First-principles data

hybrid DFT (HSE06) predicts that rhombohedral YAuS2 (R-3m, no. 166) has a theoretical bandgap of 2.75 eV.
DFT (r2SCAN) predicts that orthorhombic Cu4GaSn (Cmcm, no. 63) has an elastic constant C11 of 157 GPa, an elastic constant C12 of 89.3 GPa, an elastic constant C13 of 104 GPa, an elastic constant C22 of 220 GPa, an elastic constant C23 of 61.2 GPa and an elastic constant C33 of 213 GPa.
DFT (r2SCAN) predicts that monoclinic Ru2Rh5Pt5 (C2/m, no. 12) has a net spin moment of 0.00 μ_B/atom.
r2SCAN+SOC gives tetragonal MgYZn2Al (I-4m2, no. 119) a volume per atom of 19.5 A^3/atom.
DFT (PBEsol) predicts that K2HSeI (P21/m) has a static k value of 6.0.
PET-OMat-S (machine-learned potential) gives tetragonal NbWMo2Si8 (P4/mmm, no. 123) a lowest optical-branch frequency at the BZ center (negative for an imaginary mode) of 94.84 cm-1.
hybrid DFT (HSE06) gives Ca_i in melt-quenched amorphous Al0.25Hf0.125O0.625 (averaged over sites) (remark: this method missed its lab check; a learned potential made the glass; only 1 of 6 sites gave a value) an unrelaxed charge transition level from E_VBM, +1 → +2 in the +1 geometry of 3.10 eV and an E_CBM − ε_vert(+1→+2) of 2.88 eV.
r2SCAN+rVV10 gives melt-quenched amorphous Se39Sb34Ge27 (remark: a learned potential made the glass) a mass density of 5.241 g cm⁻³, an E of 28.830 GPa, an average coordination number of 2.940, a mean bond distance of 2.609 Å and a formation energy E_f of -0.058 eV per atom.
DFT (r2SCAN) predicts that neutral V_S in hexagonal La3CrWO6S3 (P6_3/m, no. 176) (in the sulfur-rich limit) has a ΔE_f without atomic relaxation of 2.85 eV and a change in total magnetization of 0.0 μ_B.
hybrid DFT (HSE06) predicts that monoclinic CsKWO2F4 (Cm, no. 8) (+3% biaxial (001) strain at constant perpendicular cell length) has a theoretical direct band gap of 4.816 eV.
hybrid DFT (HSE06) gives CrSnSe2 (P1) a theoretical smallest direct band-gap energy E_g,dir of 1.40 eV and a theoretical band-gap energy (incl. SOC) of 1.19 eV.
DFT (r2SCAN) predicts that tetragonal CaPd4Ag2 (I4/mmm, no. 139) has a (ρλ)_max (worst transport axis) of 21.8 ×10⁻¹⁶ Ω m².
DFT (r2SCAN) gives orthorhombic Mn3Ni5 (Cmmm, no. 65) a rigidity modulus of 95.2 GPa, an E of 240 GPa, a transverse contraction ratio of 0.26, a ρ of 8.28 g cm⁻³, a bulk modulus (K) of 167 GPa and an elastic anisotropy index Aᵁ of 1.1.
hybrid DFT (HSE06) gives a nearest-neighbor Li_Al–Sc_Al pair in 2H-AlN a pairing energy for E_F at the VBM (positive = bound) of 0.06 eV, a pairing energy for E_F at midgap (positive = bound) of 0.13 eV, a pairing energy for E_F at the CBM (positive = bound) of 0.13 eV and a pairing energy for neutral defects (positive = bound) of 0.10 eV.
DFT (r2SCAN) predicts that orthorhombic ordered Ba0.5Sr0.5Ag2 (Immm, no. 71) has an electric field gradient (EFG) V_zz at barium nuclei of -1.27 ×10²¹ V/m², a quadrupole asymmetry parameter for barium of 0.29, a magnitude of the Ba quadrupole coupling constant of 7.25 MHz, a highest nuclear quadrupole resonance frequency of barium of 3.68 MHz, an electric field gradient (EFG) V_zz at strontium nuclei of 0.41 ×10²¹ V/m² and a quadrupole asymmetry parameter for strontium of 0.72.
r2SCAN+SOC gives orthorhombic VMnIrRh (Pmmm, no. 47) (remark: doubtful) an electronic density of states near the Fermi level (within about 0.2 eV) of 0.856 states/eV per atom, a largest atomic spin magnetic moment of 3.084 μ_B and a maximum magnitude of the site-projected orbital moment of 0.028 μ_B.